r2SCAN meta-GGA gives TiInC (space group P4/nmm) a heat of formation of -0.4 eV atom⁻¹.
HSE06 hybrid DFT predicts that In on Ge's site in amorphous GeO2 (remark: this method failed its lab check; a learned potential made the glass) has a std. dev. of the 0/-1 charge transition level (above VBM, over sites) of 0.12 eV.
PET-OMAD-S (machine-learned potential) gives LuRu (space group Pm-3m) an aggregate compressional wave velocity V<sub>P</sub> of 3.956 km s⁻¹, a polycrystalline shear wave velocity of 2.024 km s⁻¹ and an elastic Debye temperature θ<sub>D</sub> of 258.8 K.
r2SCAN meta-GGA gives LaCeCu<sub>2</sub>O<sub>2</sub>Se<sub>2</sub> (space group P4mm) a mean Bader charge on lanthanum atoms of 2.03 e, a mean Bader charge on cerium atoms of 2.01 e, a mean Bader charge on copper atoms of 0.35 e, a mean Bader charge on oxygen atoms of -1.34 e and a mean Bader charge on selenium atoms of -1.04 e.
HSE06 hybrid DFT predicts that InHfF<sub>6</sub> (space group Fm-3m) has a max. abs. magnetic moment per In atom (within atomic spheres) of 0.26 μ_B.
r2SCAN meta-GGA gives the (001) surface of Sr2ZnAl3 (space group Cm) (ending in Sr over Zn) a WF of 2.2 eV.
r2SCAN with HSE06 band edges gives a phosphorus-for-silicon substitution (P<sub>Si</sub>) in ordered CaZr<sub>0.5</sub>Ti<sub>0.5</sub>SiO<sub>5</sub> (space group P-1) (remark: further charges may be stable) a full width at half maximum of the emission band at room temperature for hole capture at charge 0 of 0.71 eV.
r2SCAN+U gives CuZnW<sub>2</sub>O<sub>8</sub> (space group P1) an unsigned quadrupole coupling constant (QCC) of Zn of 11.5 MHz and a frequency of the uppermost Zn NQR line of 3.38 MHz.
HSE06+BSE gives an atomically thin sheet of ScAgP<sub>2</sub>Se<sub>6</sub> (space group P-31c) (layer number N = 1) a lowest direct exciton binding energy of 0.845 eV and a lowest bright exciton energy of 2.004 eV.
r2SCAN meta-GGA gives Ca<sub>3</sub>Y (space group R-3m) a Drude plasma frequency of 1.92 eV, a v<sub>F</sub>,rms of 2.49 ×10⁵ m/s, a product of electrical resistivity ρ and carrier mean free path λ of 38.5 ×10⁻¹⁶ Ω m², a lowest Drude plasma frequency of 1.29 eV, an ω<sub>p</sub>,max of 2.16 eV and a resistivity scaling figure of merit ρλ for the best axis of 33.4 ×10⁻¹⁶ Ω m².
r2SCAN meta-GGA predicts that Tl<sub>2</sub>FePd<sub>3</sub>S<sub>6</sub> (space group P-3m1) has a convex hull distance ΔE<sub>hull</sub> of 32 meV per atom, an E<sub>coh</sub> per atom of 3.71 eV atom⁻¹, a density ρ of 6.37 g/cc and a SOC-corrected formation energy of -0.444 eV atom⁻¹.
PET-MAD-S 1.6 (machine-learned potential) predicts that Hg3Cd3SSe5 (space group P3m1) has a bulk modulus B<sub>0</sub> of 49 GPa.
r2SCAN meta-GGA gives Y<sub>4</sub>RuRh (space group I4<sub>1</sub>/amd) a DOS at the Fermi level of 0.59 per eV per atom.
PBE0 predicts that a magnesium–yttrium defect pair (Mg<sub>Hf</sub>–Y<sub>Hf</sub>) in m-HfO<sub>2</sub> (remark: the host may rearrange around Mg_Hf–Y_Hf(+1)) has a transition level ε(+/0) measured from the VBM of 1.06 eV.
r2SCAN meta-GGA gives Ce<sub>2</sub>Fe<sub>17</sub>N<sub>3</sub> (space group R-3m) a nearest-neighbour Fe–N distance of 1.91 Å, a first-neighbor distance r(Fe–Fe) of 2.41 Å and a nearest-neighbour Ce–N distance of 2.53 Å.
r2SCAN meta-GGA gives Nb<sub>3</sub>Mo<sub>4</sub> (space group R-3) a Nb 4d electron count per atom (filled states) of 4.2, a centroid of the occupied Nb 4d PDOS (E<sub>F</sub> = 0) of -2.20 eV, a Mo 4d electron count per atom (filled states) of 5.2 and a centroid of the occupied Mo 4d PDOS (E<sub>F</sub> = 0) of -2.18 eV.